Crystal; Space group; Theory; Result
orthorhombic In2S2Se; No. 44; PBEsol; "volume of the conventional unit cell 266.1 Å³; number of atoms in the cell 10"
InAlP2; Pmn21; PBEsol; "unit-cell volume (8 atoms) 181.9 Å³; volume per atom 22.74 Å³"
orthorhombic In2GaAl2Sb5; No. 44; LDA; "unit-cell volume 605.1 Å³; number of atoms in the cell 20; volume per atom 30.26 Å³"
trigonal Na3LiS4; No. 164; LDA; "unit-cell volume 153.3 Å³; number of formula units Z 1"
tetragonal RbZn4P3; No. 123; r2SCAN; conventional cell volume (Z = 1) 164.9 Å³
Li4RuRhSi3; P3m1; r2SCAN; unit cell volume (Z = 1) 119.8 Å³
trigonal Al6As5N; No. 157; LDA; "unit cell volume 236.2 Å³; number of atoms in the cell 12"
tetragonal Co2Be; No. 139; r2SCAN; "cell volume V (Z = 2) 56.34 Å³; volume per atom 9.390 Å³"
orthorhombic lanthanum manganese oxide (LaMnO3); No. 62; r2SCAN+U; cell volume (20 atoms) 242.6 Å³
orthorhombic AgAuSn8; No. 21; MACE-MPA-0 (machine-learned potential); "conventional cell volume 526.4 Å³; number of formula units Z 2"
MoAu2Al7; I4/mmm; r2SCAN; "cell volume 337.8 Å³; number of formula units Z 2"
pyrite-type GeN2; -; MS-B86bl; volume of the unit cell (12 atoms) 103.6 Å³